At the r²SCAN+rVV10 level, C4H5N3S (space group P-1) shows a convex hull distance ΔE_hull of 209 meV per atom, a cohesive energy per atom of 4.62 eV per atom and a calculated density of 1.57 g/cm3.
At the rev-vdW-DF2 level, C2HgN2Se2 (space group #64) shows a calculated band gap E_g of 0.00 eV.
According to r2SCAN meta-GGA, La2CoAuN (space group #123) has a color coordinate L* of 77, a redness (a*) of 0.00, a CIELAB b* (+ yellow, − blue) of 7 and a chroma C* of 7.
At the HSE06+BSE level, C7H6N2 (space group P21) (at 1 GPa) shows a binding energy E_bind of the lowest momentum-direct exciton of 1.207 eV, an optical gap (lowest bright exciton) of 3.237 eV and a RI at 589 nm (incl. excitons) of 1.991.
At the r2SCAN meta-GGA level, the LaScPt2Si2 (0001) surface (space group #164) (outermost layer a half-occupied layer of La, subsurface PtSi) shows a Δz of surface La (positive away from the slab center) of -0.34 Å.
According to r2SCAN meta-GGA, iron monotelluride (space group #119) has a bulk modulus B of 45 GPa.
At the r2SCAN meta-GGA level, YNb2Ni9 (space group R-3m) shows a nearest-neighbour Ni–Ni distance of 2.35 Å, a shortest Nb–Ni distance of 2.73 Å and a shortest Y–Ni distance of 2.76 Å.
At the r2SCAN meta-GGA level, LaPtZn4 (space group #51) shows a formation energy from the elements of -0.50 eV per atom.
According to r²SCAN+rVV10 with HSE06 band edges, R-3m LaSb5O12 (10-14) on a Pm-3m BaSnO3 (110) substrate has a valence band discontinuity ΔE_v (positive if higher in LaSb5O12) of -0.177 eV and a conduction band discontinuity ΔE_c (positive if higher in LaSb5O12) of 1.94 eV.
At the DD-r²SCANH with spin-orbit coupling level, YWN3 (space group C2/c) shows a calculated band gap E_g of 3.68 eV.
According to rev-vdW-DF2, BiGa8Ge3Br32 (space group #12) has an average volume per atom of 33.1 Å3/atom.
According to r2SCAN meta-GGA, SrPd3Ga5 (space group #63) has an average volume per atom of 18.9 Å3/atom.
At the r2SCAN meta-GGA level, Ba3In2Ge4 (space group #12) shows a color coordinate L* of 71, a redness (a*) of -2, a CIELAB b* (+ yellow, − blue) of -1 and a chroma C* of 2.
According to r2SCAN meta-GGA, niobium-germanium (space group #82) has a mean interband ε″ (800–2500 nm) of 54.
At the r²SCAN+SOC level, LaGa6Zn (space group P4/mmm) shows a formation energy from the elements of -0.37 eV per atom.
According to r2SCAN meta-GGA, RbNaPbF6 (space group P312) has an average volume per atom of 19.6 Å3/atom.
At the r²SCAN+U level, CuMgZnF6 (space group P42nm) shows a net magnetization of 0.00 Bohr magnetons per atom.
According to PBEsol+DMFT, platinum manganese (space group #51) has a largest long-lived d-shell local moment in the paramagnetic state of 3.838 Bohr magnetons and a largest instantaneous d-electron local moment of 3.956 Bohr magnetons.
At the HSE06 hybrid DFT level, orthorhombic palladium diselenide shows a calculated minimum direct band gap of 1.26 eV.
According to r2SCAN meta-GGA, SrCoRuP2 (space group #119) has a color coordinate L* of 71, a redness (a*) of 1, a CIELAB b* (+ yellow, − blue) of 1 and a chroma C* of 2.
At the r2SCAN meta-GGA level, Y2Ti3Si4 (space group P21/c) shows a μ_0M of 0.093 T and a DOS spin polarization at E_F of -6 %.
According to r²SCAN+rVV10, WMo3Te6Se2 (space group P-6m2) has an effective mass of electrons in the (001) plane of 0.31 m_e.
At the r²SCAN+U level, RbSrMoF6 (space group Imma) shows an electron DOS effective mass of 1.1 m_e, an effective density of states for electrons at T = 300 K of 2.8e+19 cm^-3, a gap to the next-higher conduction band in the same spin channel of 0.74 eV, an E_CBM(opposite spin) − E_CBM of 0.17 eV, a hole density-of-states effective mass of 25 m_e and an effective density of states for holes at T = 300 K of 3.2e+21 cm^-3.
According to PET-OMAD-S+D3(BJ) (machine-learned potential), BeCd3Te4 (space group #156) has a formation energy from the elements of -0.21 eV per atom.